First-principles data

[LAK] sodium potassium titanium sulfide NaK₃TiS₄ in P-43m, No. 215: cell volume V (9 atoms) = 406.3 Å³
[PET-OMAD-S (machine-learned potential)] cubic spinel Ge₃N₄: unit cell volume = 556.7 Å³, number of formula units Z = 8
[PET-OMAD-S (machine-learned potential)] aluminum phosphide AlP in P4₂/mnm, No. 136: unit cell volume (8 atoms) = 171.3 Å³, volume per atom = 21.42 Å³
[PET-OMat-S (machine-learned potential)] Zn2SeS in Cm: unit cell volume (24 atoms) = 524.7 Å³
[r2SCANh] strontium titanium oxide Sr₂Ti₃O₈ in Cmm2, No. 35: unit cell volume (26 atoms) = 305.5 Å³
[PBE] strontium aluminum silicide SrAl₂Si₂ in P-3m1, No. 164: unit-cell volume = 113.7 Å³, number of atoms in the cell = 5
[rev-vdW-DF2] Sc₃SbI₆ in Cm, No. 8: unit-cell volume (Z = 2) = 768.4 Å³
[PBEsol] scheelite-type VYO₄ in I4₁/a, No. 88: conventional cell volume = 278.9 Å³, number of formula units Z = 4
[r2SCAN] maslovite (PtBiTe): unit cell volume = 303.8 Å³, number of formula units Z = 4
[r2SCAN] PdGeO₃ in Pnma, No. 62: conventional cell volume (20 atoms) = 233.0 Å³, volume per atom = 11.65 Å³
[HSE06] WMo3 in Cmmm: volume of the conventional unit cell (8 atoms) = 124.2 Å³, volume per atom = 15.52 Å³
[PET-OMat-S (machine-learned potential)] intermetallic La₂Ni₅Cu₅ in Amm2, No. 38: cell volume V = 356.4 Å³, number of formula units Z = 2